- Sc4Ti3O12 [P-1, no. 2], temperature: 300, grain: 20: GGA-PBEsol κL along the c axis at 300 K from the phonon BTE with PBEsol 3.11 W/mK